Formula & Space group & Functional & Remark & Result \\
\hline
amorphous Ga17Te77Se6 & - & r2SCAN+rVV10 & a learned potential made the glass; this method failed its lab check; its conductivities tend to be low & thermal conductivity (Allen-Feldman, 300 K) 0.131 W m⁻¹ K⁻¹; thermal diffusivity α at 300 K 0.113 mm²/s \\
NbSeO$_5$ & P1, no. 1 & r2SCAN+rVV10 & - & elastic tensor component C$_{45}$ 4.6 GPa; elastic tensor component C$_{46}$ -3.8 GPa; elastic tensor component C$_{56}$ 0.3 GPa \\